Computed values

1. BaAu2Ga5 in Immm, #71: r2SCAN bare plasma frequency ωpl 4.67 eV, Fermi-surface rms average of vF 7.46 ×10⁵ m/s, product of electrical resistivity ρ and carrier mean free path λ 17.7 ×10⁻¹⁶ Ω m², minimum plasma energy ħω_p 4.18 eV, ωp,max 4.96 eV, ρλ product along the best axis 15.7 ×10⁻¹⁶ Ω m²
2. LaRhTe in P63/mmc, #194: r2SCAN imaginary part of the dielectric constant due to interband transitions at 0.5 eV 1.9, imaginary part of the dielectric constant due to interband transitions at 0.75 eV 3.5, imaginary part of the dielectric constant due to interband transitions at 1 eV 27, imaginary part of the dielectric constant due to interband transitions at 1.25 eV 19, imaginary part of the dielectric constant due to interband transitions at 1.5 eV 12, imaginary part of the dielectric constant due to interband transitions at 2 eV 15
3. Nb7Sn in I4/mmm, #139: PBEsol density of states N(E) averaged over approximately EF ± 0.2 eV 1.161 states/eV per atom, GH 43.71 GPa, E_Hill 121.0 GPa, elastic stiffness constant C11 249.1 GPa, elastic stiffness constant C12 132.2 GPa, elastic stiffness constant C13 143.8 GPa
4. Ba2Pd3Ga4Sn in P-4m2, #115: r2SCAN imaginary part of the dielectric constant due to interband transitions at 3 eV 8.2, imaginary part of the dielectric constant due to interband transitions at 5 eV 5.4
5. ordered FeTe0.25Se0.75 in Amm2, #38: r²SCAN+rVV10 bulk modulus K 26 GPa
6. Mg2VO3 in P-3m1, #164, temperature: 300, mass of: V, mass: 24.3: Boltzmann equation in the hybrid HSE06, with V's mass set to 24.3 mean relative phonon linewidth at room temperature (BTE, HSE06, one element's mass changed) 0.55 %, off-diagonal share of the phonon thermal conductivity at room temperature in an HSE06 BTE calculation with the mass of one atomic species changed 0.88 %, proportion of heat-carrying phonon scattering due to 4-phonon interactions at room temperature (Peierls-Boltzmann equation, HSE06 hybrid functional, one element assigned a different mass) 9.5 %, phonon mean free path at 50% cumulative lattice thermal conductivity at room temperature (BTE, HSE06, one element's mass changed) 29.9 nm
7. CaFe2PN in Cmcm, #63, T/K = 600: r2SCAN 3rd-order/2nd-order force ratio in percent for thermal displacements with classical statistics 23, four-phonon share of heat-carrying phonon scattering in per cent 6, coherence contribution to lattice thermal conductivity in percent 3
8. LiBaGe2 in Pnma: r2SCAN volume-normalized absorption cross section of a small nanosphere in water (400–700 nm) 11 μm²/μm³, volume-normalized absorption cross section of a small nanosphere in water (700–1350 nm) 7.0 μm²/μm³
9. Li3SrOsN3 in R-3, #148: HSE06 calculated minimum direct band gap 0.97 eV
10. LaBi2O4At in P4/mmm, #123: HSE06 calculated band gap 1.14 eV
11. (0001)-oriented Sr3Cr2O8 surface in R-3m, #166, top layer Sr, then 3 O: r2SCAN Cr magnetic moment (topmost sites, within atomic spheres) 0.65 Bohr magnetons
12. Cs2CuNbS4 in Fddd, #70: r²SCAN+rVV10 mean Cs Bader volume 38.1 Å3, mean Cu Bader volume 13.8 Å3, mean Nb Bader volume 14.1 Å3, mean S Bader volume 33.6 Å3
13. Tl2HgGeTe4 in I-42m, holes: HSE06+SOC thermoelectric power at room temperature and a carrier density of 1e+18 cm⁻³ 417 uV/K, thermoelectric power at room temperature and a carrier density of 1e+19 cm⁻³ 225 uV/K, thermoelectric power at room temperature and a carrier density of 1e+20 cm⁻³ 70 uV/K, thermoelectric power at room temperature and a carrier density of 1e+21 cm⁻³ 36 uV/K
14. SrAl2Se4 in Cccm, Br on Se's site, site 8l at 0.24 0.92 0: r²SCAN+rVV10 with HSE06 band edges (remark: further charges may be stable) FWHM at room temperature of the luminescence from hole capture by a centre of charge -1 0.66 eV
15. glassy HZO (Zr:Hf = 61:39): r²SCAN with HSE06's shift (remark: a learned potential made the glass) calculated optical gap E_opt from Tauc extrapolation 5.18 eV, refractive index at 633 nm 2.150
16. CuAsO4 in C2/c, #15: r2SCAN calculated minimum direct band gap 1.30 eV
17. Mg2Zr5O12 in P-1: r2SCAN single-crystal elastic constant C24 8.8 GPa, single-crystal elastic constant C25 -12.6 GPa, single-crystal elastic constant C26 -0.9 GPa, single-crystal elastic constant C34 -1.6 GPa, single-crystal elastic constant C35 5.9 GPa, single-crystal elastic constant C36 -21.6 GPa
18. Cs3AuTe2 in R-3c, #167: r²SCAN+rVV10 average phonon frequency of the Cs atoms 50 1/cm, average phonon frequency of the Au atoms 67 1/cm, average phonon frequency of the Te atoms 85 1/cm
19. LaZr4Se8 in R-3m: r²SCAN+rVV10 electronic density of states at the Fermi level N(EF) 0.35 per eV per atom
20. KGd2CuS4 in Cmcm, #63: r2SCAN average QTAIM charge of K 0.83 e, average QTAIM charge of Gd 1.91 e, average QTAIM charge of Cu 0.45 e, average QTAIM charge of S -1.28 e
21. 6H-SiC(0001)/Ir2P interface: r2SCAN interfacial energy per unit area (γ_int) 1.10 J m⁻²
22. HfPd2O6 in P-31m: HSE06 bulk modulus K 235 GPa
23. HoPt3 in Pm-3m: PBE ΔEf -1.03 eV/atom
24. CaZnSiO4·H2O in Cc: HSE06 calculated band gap 5.61 eV